{"compound": "TcW₈Si", "space_group": "P4/nmm", "method": "r²SCAN", "cell volume [Å³]": 307.6, "number of atoms in the cell": 20, "volume per atom [Å³]": 15.38}
{"compound": "CuCsF₅", "space_group": "Immm", "method": "r²SCAN", "volume of the conventional unit cell [Å³]": 226.8, "number of formula units Z": 2}
{"compound": "CuSn₂ZrN", "space_group": "P4/mmm", "method": "mBEEF", "unit-cell volume [Å³]": 92.70, "number of formula units Z": 1, "volume per atom [Å³]": 18.54}
{"compound": "Ga₃Ir₂", "space_group": "P-3m1", "method": "optB88-vdW", "volume of the unit cell (5 atoms) [Å³]": 81.25}
{"compound": "Bi₂ZnTe₄", "space_group": "R-3m", "method": "DFT-LDA", "volume of the conventional unit cell (hexagonal axes) [Å³]": 632.6, "number of formula units Z": 3}
{"compound": "La₄Li₄SiGe₅", "space_group": "Cm", "method": "GGA-PBEsol", "unit cell volume [Å³]": 583.3, "number of formula units Z": 2, "volume per atom [Å³]": 20.83}
{"compound": "BaSr2O3", "space_group": "P-3m1", "method": "GGA-PBEsol", "unit-cell volume [Å³]": 108.6, "number of formula units Z": 1, "volume per atom [Å³]": 18.11}
{"compound": "Li₂RbCsTe₂", "space_group": "P4mm", "method": "optB88-vdW", "volume of the unit cell (6 atoms) [Å³]": 203.7, "volume per atom [Å³]": 33.95}
{"compound": "Cs4BaSrTh2O8", "space_group": "C2/m", "method": "r²SCAN", "unit cell volume [Å³]": 693.1, "number of formula units Z": 2, "volume per atom [Å³]": 21.66}
{"compound": "ZnSnPBi", "space_group": "Pmm2", "method": "GGA-PBE", "cell volume [Å³]": 116.4, "number of atoms in the cell": 4, "volume per atom [Å³]": 29.11}
{"compound": "SnHfN₂", "space_group": "R3m", "method": "r²SCAN+rVV10", "unit cell volume (hexagonal axes) [Å³]": 185.2, "number of formula units Z": 3}
{"compound": "Na₈SeS₃", "space_group": "Pm-3m", "method": "PET-OMAD-S (machine-learned potential)", "unit cell volume (12 atoms) [Å³]": 284.4}
{"compound": "Li2SiF6", "space_group": "P-31m", "method": "r²SCAN", "unit cell volume [Å³]": 80.28, "number of atoms in the cell": 9, "volume per atom [Å³]": 8.920}
{"compound": "GaLuLa₆O", "space_group": "F-43m", "method": "SevenNet-0 (machine-learned potential)", "unit cell volume (Z = 4) [Å³]": 1079}
{"compound": "NiZn2Al", "space_group": "P63/mmc", "method": "OFR2", "volume of the unit cell [Å³]": 107.5, "number of formula units Z": 2}
{"compound": "Zn3Si", "space_group": "Pmm2", "method": "HSE", "unit cell volume [Å³]": 62.73, "number of formula units Z": 1}
{"compound": "GaPt₂LaGe", "space_group": "I4mm", "method": "HSE", "volume of the unit cell [Å³]": 196.7, "number of atoms in the cell": 10, "volume per atom [Å³]": 19.67}
{"compound": "Mn₈B", "space_group": "Fm-3m", "method": "r²SCAN", "unit cell volume [Å³]": 465.5, "number of formula units Z": 4, "volume per atom [Å³]": 12.93}
{"compound": "Ru₂Nb₂TaN₅", "space_group": "P3m1", "method": "BEEF-vdW", "cell volume V (Z = 1) [Å³]": 108.7, "volume per atom [Å³]": 10.87}
{"compound": "Zn₅Hg₂S₅Te₂", "space_group": "R3m", "method": "HSE", "cell volume (hexagonal axes, 42 atoms) [Å³]": 1014}
{"compound": "Ni₅Zr", "space_group": "Cmmm", "method": "EAM (force field)", "cell volume V [Å³]": 144.5, "number of atoms in the cell": 12, "volume per atom [Å³]": 12.04}
{"compound": "TiWS₂Se₂", "space_group": "P3m1", "method": "r²SCAN+rVV10", "cell volume V (Z = 1) [Å³]": 119.9, "volume per atom [Å³]": 19.99}
{"compound": "Cu₄TiPo₄", "space_group": "P-43m", "method": "r²SCAN", "unit-cell volume [Å³]": 235.4, "number of atoms in the cell": 9}
{"compound": "GaZnAu₂Mg", "space_group": "P3m1", "method": "r²SCAN+SOC", "unit cell volume [Å³]": 90.42, "number of formula units Z": 1}